DFT results

Q: What does r²SCAN give for the (11-21) facet of hexagonal InAuNd (P-62m) (AuIn termination above Nd)?
A: The vacuum work function is 3.96 eV.

Q: What does r²SCAN give for the (001) facet of tetragonal Zr4N5 (I4/m)?
A: The vacuum work function is 2.81 eV.

Q: What does r²SCAN give for the (0001) facet of hexagonal Pt2Si3 (P63/mmc) (half a layer of Si termination above Pt)?
A: The vacuum work function is 4.99 eV.

Q: What does r2SCAN+rVV10 give for the (10-2) surface of La2NiGa (P21/m) (no spin)?
A: The vacuum work function is 2.96 eV.

Task: estimate the r2SCAN+rVV10 result for the (10-11) facet of hexagonal RhNbGe (P-62m).
Answer: vacuum work function 4.27 eV

Q: What does r²SCAN give for the (010) facet of orthorhombic FeHfSi2 (Immm) (HfSi4 termination above Si)?
A: The vacuum work function is 4.48 eV.

Task: estimate the r²SCAN result for the (10-11) facet of rhombohedral Ni3Ca (R-3m) (Ca termination above Ni).
Answer: vacuum work function 2.70 eV

Q: What does r²SCAN give for the (110) facet of orthorhombic Cd5Au2Ca (Immm)?
A: The vacuum work function is 3.36 eV.